{"formula": "C5A3 (pentacalcium trialuminate)", "xc": "DFT-r2SCAN", "theoretical density [g/cm³]": 3.06, "signed distance to the hull of all other phases (positive above) [meV/atom]": 0, "atomisation energy per atom [eV/atom]": 6.18, "experiment": "density 3067 kg/m³ (X-ray density)"}
{"formula": "Ba₁₀P₆O₂₄S", "sg": "No. 147", "xc": "DFT-r2SCAN", "theoretical density [g/cm³]": 4.68, "signed distance to the hull of all other phases (positive above) [meV/atom]": 11, "atomisation energy per atom [eV/atom]": 5.83}
{"formula": "PtIrHf₆", "sg": "No. 200", "xc": "DFT-r2SCAN", "theoretical density [g/cm³]": 15.79, "mean distance to the closest neighbouring atom [angstrom]": 2.753, "mean interatomic distance between platinum and its 12 nearest neighbouring atoms [angstrom]": 2.993, "mean interatomic distance between iridium and its 12 nearest neighbouring atoms [angstrom]": 2.992}
{"formula": "Mo₂ZnMgP₄", "sg": "No. 164", "xc": "DFT-r2SCAN", "theoretical density [g/cm³]": 5.290, "mean distance to the closest neighbouring atom [angstrom]": 2.494, "cell length a [angstrom]": 3.435, "lattice parameter c [angstrom]": 12.46, "avg. NN distance at the P site (6 neighbors) [angstrom]": 2.523}
{"formula": "Mn₂ThGe₂", "sg": "No. 139", "xc": "DFT-r2SCAN", "theoretical density [g/cm³]": 8.57, "signed distance to the hull of all other phases (positive above) [meV/atom]": -125, "atomisation energy per atom [eV/atom]": 4.63, "DOS at the Fermi level [per eV per atom]": 0.26}
{"formula": "ZnPd₃", "sg": "No. 47", "xc": "DFT-r2SCAN", "remark": "doubtful: two programs disagree under PBEsol", "theoretical density [g/cm³]": 10.99}
{"formula": "RuTiS₃", "sg": "No. 12", "xc": "r²SCAN+rVV10", "theoretical density [g/cm³]": 4.75, "signed distance to the hull of all other phases (positive above) [meV/atom]": 194, "atomisation energy per atom [eV/atom]": 5.14, "DOS at the Fermi level [per eV per atom]": 0.06}
{"formula": "TaGd₂O₅", "sg": "No. 84", "xc": "DFT-r2SCAN", "theoretical density [g/cm³]": 8.45, "signed distance to the hull of all other phases (positive above) [meV/atom]": 97, "atomisation energy per atom [eV/atom]": 7.20}
{"formula": "amorphous Si60Ca40 oxynitride with 19% N", "xc": "r²SCAN+rVV10", "remark": "a learned potential made the glass", "density (d) [g/cm³]": 2.809, "Young's modulus of elasticity [GPa]": 84.725, "⟨CN_cation⟩": 4.873, "average nearest-neighbor bond length [angstrom]": 2.044, "energy of formation ΔEf [eV/atom]": -2.778}
{"formula": "ZnSr₂S₃", "sg": "No. 62", "xc": "r²SCAN+rVV10", "theoretical density [g/cm³]": 4.00, "signed distance to the hull of all other phases (positive above) [meV/atom]": 28, "atomisation energy per atom [eV/atom]": 4.42}
{"formula": "ZnTi₈", "sg": "No. 139", "xc": "DFT-r2SCAN", "theoretical density [g/cm³]": 4.87}
{"formula": "Cu₂La₂O₅", "sg": "No. 84", "xc": "r²SCAN+U", "theoretical density [g/cm³]": 6.57, "signed distance to the hull of all other phases (positive above) [meV/atom]": 24}
{"formula": "Mn₅O₁₂Te₂", "sg": "No. 2", "xc": "r²SCAN+U+rVV10", "theoretical density [g/cm³]": 4.93, "signed distance to the hull of all other phases (positive above) [meV/atom]": 66}
{"formula": "GaZnNb₄C₂", "sg": "No. 187", "xc": "DFT-PBEsol", "theoretical density [g/cm³]": 7.735, "mean distance to the closest neighbouring atom [angstrom]": 2.325, "cell length a [angstrom]": 3.128, "lattice parameter c [angstrom]": 13.45, "avg. NN distance at the Ga site (12 neighbors) [angstrom]": 2.972}
{"formula": "TiF4", "sg": "I4/mmm", "xc": "r²SCAN+U+rVV10", "theoretical density [g/cm³]": 3.49, "experiment": "TiF4 (Pnma): density 2.798 g/cm³ (293.7 K)"}
{"formula": "Ir₂UGe₂", "sg": "No. 129", "xc": "DFT-r2SCAN", "theoretical density [g/cm³]": 14.2}
{"formula": "Zn₄Cu₉Sr", "sg": "No. 140", "xc": "DFT-r2SCAN", "theoretical density [g/cm³]": 7.67, "signed distance to the hull of all other phases (positive above) [meV/atom]": -5, "atomisation energy per atom [eV/atom]": 3.17, "DOS at the Fermi level [per eV per atom]": 0.33}
{"formula": "strontium nitride hydride", "sg": "No. 227", "xc": "DFT-HSE06", "theoretical density [g/cm³]": 4.008, "mean distance to the closest neighbouring atom [angstrom]": 2.646, "cell length a [angstrom]": 10.80, "avg. NN distance at the H site (6 neighbors) [angstrom]": 2.827}
{"formula": "amorphous Fe69Si15B11W5", "xc": "DFT-r2SCAN", "remark": "a learned potential made the glass", "mass per unit volume [g/cm³]": 7.78}
{"formula": "Mg2Al2Se4S", "sg": "P-3m1", "xc": "DFT-r2SCAN", "theoretical density [g/cm³]": 3.61, "signed distance to the hull of all other phases (positive above) [meV/atom]": 34, "atomisation energy per atom [eV/atom]": 3.88}
{"formula": "Ru₂YSiC", "sg": "No. 63", "xc": "DFT-r2SCAN", "theoretical density [g/cm³]": 7.36, "signed distance to the hull of all other phases (positive above) [meV/atom]": -75, "atomisation energy per atom [eV/atom]": 6.49, "DOS at the Fermi level [per eV per atom]": 0.45}
{"formula": "CoSbTe", "sg": "No. 31", "xc": "DFT-r2SCAN", "theoretical density [g/cm³]": 8.176, "mean distance to the closest neighbouring atom [angstrom]": 2.532, "cell length a [angstrom]": 3.850, "b [angstrom]": 5.236, "lattice parameter c [angstrom]": 6.212, "avg. NN distance at the Co site (6 neighbors) [angstrom]": 2.551, "experiment": "CoSbTe (marcasite type, Pnnm): density 8.11 g/cm³ (298 K, X-ray density)"}
{"formula": "CrMgO₃", "sg": "No. 63", "xc": "DFT-r2SCAN", "theoretical density [g/cm³]": 3.000, "mean distance to the closest neighbouring atom [angstrom]": 1.821, "cell length a [angstrom]": 5.291, "b [angstrom]": 9.868, "lattice parameter c [angstrom]": 5.271, "average first-shell bond length around the Cr site [angstrom]": 1.678}
{"formula": "RuYCaSrO₆", "sg": "No. 7", "xc": "DFT-r2SCAN", "theoretical density [g/cm³]": 5.20, "signed distance to the hull of all other phases (positive above) [meV/atom]": 17, "atomisation energy per atom [eV/atom]": 5.86}